Calculated properties

| Crystal | Symmetry | Theory | Static relative permittivity | expt. |
|---|---|---|---|---|
| LiFePO4 | Pnma | r2SCAN+U and HSE06 | 8.2 | - |
| Ga₂CuAsS₂ | I-4m2, no. 119 | DFT (r2SCAN) | 12.1 | - |
| Mg₄CdSSe₄ | I-4m2, no. 119 | DFT (PBEsol) | 7.8 | - |
| Ag2AlBTe4 | I-4 | DFT (r2SCAN) | 10.5 | - |
| MoHfO₄ | C2/m, no. 12 | r2SCAN+U and HSE06 | 26.7 | - |
| eskolaite (chromium(III) oxide) | - | DFT-LDA | 20.3 | static permittivity 13.3 |
| SnBa₃P₃ | P2₁/c, no. 14 | r2SCAN and r2SCAN+rVV10 | 25.4 | - |
| tapiolite iron(II) tantalate | - | r2SCAN+U and HSE06 | 32.2 | - |
| PbSrTeO₆ | P312, no. 149 | DFT (r2SCAN) | 10.2 | - |
| HfCa₆O₈ | Fm-3m, no. 225 | DFT (r2SCAN) | 12.4 | - |
| monocalcium aluminate | Cmcm, no. 63 | DFT (r2SCAN) | 29.7 | - |
| indium vanadate | Cmcm, no. 63 | r2SCANh | 8.7 | - |